First-principles data

La3Cr2N6 (I4/mmm) by r²SCAN => unit cell volume 296.6 Å³, number of formula units Z 2